Crystal, Symmetry, Method, Volume [Å³ per atom]
LaNb6Se8, R-3, PBE, 22.1
Ra₃Dy₄O₉, "R32, #155", r2SCAN, 17.5